Calculated properties

According to r2SCAN+rVV10, V2MoSe4S2 in P3m1 has a m_e* (DOS) of 4.4 m_0, an effective density of states for electrons at room temperature of 2.3e+20 cm⁻³, a gap to the next-higher conduction band in the same spin channel of 0.50 eV, a ΔE from CBM to opposite-spin CBM of 0.02 eV, an effective mass of a hole (m*_h) of 1.4 m_0 and a valence band DOS mass of 0.89 m_0.

At the DFT (r2SCAN) level, Al2CuPt2FeTi2 in P-4m2, no. 115 shows an unsigned quadrupole coupling constant (QCC) of Al of 1.73 MHz and a highest zero-field quadrupole resonance frequency of the Al nuclei of 0.462 MHz.